First-principles data

Hf2TaVGe2 in Immm was studied in r2SCAN meta-GGA, where its Hf-site V$_{zz}$ equals -14.3 ×10²¹ V/m², its EFG asymmetry parameter η at the Hf site equals 0.36, its unsigned quadrupole coupling constant (QCC) of Hf equals 1167 MHz, its frequency of the uppermost Hf NQR line equals 247 MHz, its Ta-site V$_{zz}$ equals -12.7 ×10²¹ V/m² and its EFG asymmetry parameter η at the Ta site equals 0.26.

Within r2SCAN meta-GGA, NiSb$_2$Zr$_6$ in P-62m, hexagonal is found to have a Ni-site V$_{zz}$ of 6.68 ×10²¹ V/m², an EFG asymmetry parameter η at the Ni site of 0.00, an unsigned quadrupole coupling constant (QCC) of Ni of 26.2 MHz, a frequency of the uppermost Ni NQR line of 13.1 MHz, a Sb-site V$_{zz}$ of 1.70 ×10²¹ V/m² and an EFG asymmetry parameter η at the Sb site of 0.00.

Within r2SCAN meta-GGA, Cu$_3$Mn in I4/mmm, tetragonal is found to have a Mn-site V$_{zz}$ of 0.69 ×10²¹ V/m², an EFG asymmetry parameter η at the Mn site of 0.00, an unsigned quadrupole coupling constant (QCC) of Mn of 5.53 MHz and a frequency of the uppermost Mn NQR line of 1.66 MHz.

Within r2SCAN meta-GGA, Al$_5$Ge$_5$V$_2$ in Cmcm, orthorhombic is found to have a V-site V$_{zz}$ of -3.92 ×10²¹ V/m², an EFG asymmetry parameter η at the V site of 0.52, an unsigned quadrupole coupling constant (QCC) of V of 4.92 MHz and a frequency of the uppermost V NQR line of 1.02 MHz.

Within r2SCAN meta-GGA, B$_4$CeNi in I4/mmm, tetragonal is found to have a Ni-site V$_{zz}$ of -1.69 ×10²¹ V/m², an EFG asymmetry parameter η at the Ni site of 0.27, an unsigned quadrupole coupling constant (QCC) of Ni of 6.63 MHz and a frequency of the uppermost Ni NQR line of 3.35 MHz.

Within r2SCAN+rVV10, C$_{10}$H$_{16}$F$_6$N$_{10}$O$_2$Si in P-1, triclinic is found to have a Si-site V$_{zz}$ of 1.60 ×10²¹ V/m², an EFG asymmetry parameter η at the Si site of 0.99, an O-site V$_{zz}$ of -13.1 ×10²¹ V/m², an EFG asymmetry parameter η at the O site of 0.81, an unsigned quadrupole coupling constant (QCC) of O of 8.08 MHz and a frequency of the uppermost O NQR line of 2.21 MHz.

Within r2SCAN+rVV10, C$_{12}$H$_{17}$NO$_5$S in P-1, triclinic is found to have a N-site V$_{zz}$ of -8.47 ×10²¹ V/m², an EFG asymmetry parameter η at the N site of 0.37, an unsigned quadrupole coupling constant (QCC) of N of 4.19 MHz, a frequency of the uppermost N NQR line of 3.53 MHz, a S-site V$_{zz}$ of -1.53 ×10²¹ V/m² and an EFG asymmetry parameter η at the S site of 0.09.

C$_{14}$H$_{18}$F$_6$N$_2$O$_2$ in P-1, triclinic was studied in r2SCAN+rVV10, where its O-site V$_{zz}$ equals -14.8 ×10²¹ V/m², its EFG asymmetry parameter η at the O site equals 0.24, its unsigned quadrupole coupling constant (QCC) of O equals 9.16 MHz, its frequency of the uppermost O NQR line equals 2.72 MHz, its N-site V$_{zz}$ equals -7.75 ×10²¹ V/m² and its EFG asymmetry parameter η at the N site equals 0.10.

Fe$_5$TaZr$_4$ in P4/mmm, tetragonal was studied in r2SCAN meta-GGA, where its Ta-site V$_{zz}$ equals -5.13 ×10²¹ V/m², its EFG asymmetry parameter η at the Ta site equals 0.77, its unsigned quadrupole coupling constant (QCC) of Ta equals 393 MHz and its frequency of the uppermost Ta NQR line equals 79.0 MHz.

Within r2SCAN+rVV10, Be$_2$BrCl$_3$ in Cm, monoclinic is found to have a Be-site V$_{zz}$ of 0.036 ×10²¹ V/m², an EFG asymmetry parameter η at the Be site of 0.96, an unsigned quadrupole coupling constant (QCC) of Be of 0.047 MHz, a frequency of the uppermost Be NQR line of 0.027 MHz, a Br-site V$_{zz}$ of -22.0 ×10²¹ V/m² and an EFG asymmetry parameter η at the Br site of 0.24.

C$_{18}$H$_{16}$S$_2$ in P-1, triclinic was studied in r2SCAN+rVV10, where its S-site V$_{zz}$ equals 18.0 ×10²¹ V/m², its EFG asymmetry parameter η at the S site equals 0.98, its unsigned quadrupole coupling constant (QCC) of S equals 30.2 MHz and its frequency of the uppermost S NQR line equals 17.4 MHz.

Within r2SCAN+rVV10, BrHHfTe in R3m, rhombohedral is found to have a Hf-site V$_{zz}$ of 3.47 ×10²¹ V/m², an EFG asymmetry parameter η at the Hf site of 0.00, an unsigned quadrupole coupling constant (QCC) of Hf of 283 MHz, a frequency of the uppermost Hf NQR line of 60.6 MHz, a H-site V$_{zz}$ of -0.55 ×10²¹ V/m² and an EFG asymmetry parameter η at the H site of 0.00.

Within r2SCAN+rVV10, Ba$_2$NaO in Cmme, orthorhombic is found to have a Na-site V$_{zz}$ of -0.14 ×10²¹ V/m², an EFG asymmetry parameter η at the Na site of 0.77, an unsigned quadrupole coupling constant (QCC) of Na of 0.363 MHz, a frequency of the uppermost Na NQR line of 0.199 MHz, a Ba-site V$_{zz}$ of 16.4 ×10²¹ V/m² and an EFG asymmetry parameter η at the Ba site of 0.61.

Br$_2$CrO$_2$V in Pmm2, orthorhombic was studied in r2SCAN+U+rVV10, where its Cr-site V$_{zz}$ equals -4.37 ×10²¹ V/m², its EFG asymmetry parameter η at the Cr site equals 0.12, its unsigned quadrupole coupling constant (QCC) of Cr equals 15.8 MHz, its frequency of the uppermost Cr NQR line equals 7.94 MHz, its V-site V$_{zz}$ equals -6.03 ×10²¹ V/m² and its EFG asymmetry parameter η at the V site equals 0.53.

Within r2SCAN meta-GGA, Li2PbGeSe2S2 in C2 is found to have a Li-site V$_{zz}$ of 0.168 ×10²¹ V/m², an EFG asymmetry parameter η at the Li site of 0.05, an unsigned quadrupole coupling constant (QCC) of Li of 0.163 MHz, a frequency of the uppermost Li NQR line of 0.081 MHz, a Pb-site V$_{zz}$ of -4.24 ×10²¹ V/m² and an EFG asymmetry parameter η at the Pb site of 0.52.

Within r2SCAN meta-GGA, MgSn$_2$ in Fddd, orthorhombic is found to have a Mg-site V$_{zz}$ of 0.30 ×10²¹ V/m², an EFG asymmetry parameter η at the Mg site of 0.82, an unsigned quadrupole coupling constant (QCC) of Mg of 1.44 MHz, a frequency of the uppermost Mg NQR line of 0.391 MHz, a Sn-site V$_{zz}$ of 5.96 ×10²¹ V/m² and an EFG asymmetry parameter η at the Sn site of 0.50.